We ran r2SCAN+rVV10 on C₁₆H₂₀Cl₂NiO₁₀ in No. 2 and found that its magnetic moment per atom is 0.04 μB per atom.
We ran r2SCAN+U+rVV10 on KCuNpCl6 in P-31c and found that its magnetic moment per atom is 0.33 μB per atom.
When MoIr₂Co in No. 38 is calculated with PBEsol+SOC, the magnetic moment per atom is 0.15 μB per atom.
We ran DFT (r2SCAN) on NaGaSi₃As₂ in No. 160 and found that its magnetic moment per atom is 0.00 μB per atom.
When Zr2(PO4)3 in Pbcn is calculated with DFT (r2SCAN), the magnetic moment per atom is 0.06 μB per atom.
When TaCoSi in No. 62 is calculated with DFT (PBEsol), the magnetic moment per atom is 0.00 μB per atom.
When Hf₃NbCo₈ in No. 160 is calculated with DFT (r2SCAN), the magnetic moment per atom is 0.77 μB per atom.
When strontium diazenide (SrN₂) in No. 139 is calculated with DFT (r2SCAN), the magnetic moment per atom is 0.00 μB per atom.
When LaCrC2 in Amm2 (spins parallel) is calculated with AM05, the magnetic moment per atom is 0.29 μB per atom.
We ran DFT (r2SCAN) on Ba₂LaTi₃H₃O₆ in No. 194 and found that its magnetic moment per atom is 0.00 μB per atom.
When Rb₃Np₃SnS₈ in No. 166 is calculated with r2SCAN+rVV10, the magnetic moment per atom is 0.00 μB per atom.
We ran r2SCAN+rVV10 on (C₄H₆O₄)(CH₄ON₂) in No. 2 and found that its magnetic moment per atom is 0.00 μB per atom.
We ran r2SCAN+U+rVV10 on Ti₂SnO₆ in No. 136 and found that its magnetic moment per atom is 0.00 μB per atom.
We ran HSE06+D3 on Mg₂ZnSe₂S in No. 36 and found that its magnetic moment per atom is 0.00 μB per atom.
We ran hybrid DFT (HSE06) on LaYNb₂O₂N₄ in No. 26 and found that its magnetic moment per atom is 0.00 μB per atom.
When VRhCo₄ in No. 216 is calculated with PBEsol+SOC (remark: doubtful), the magnetic moment per atom is 0.93 μB per atom.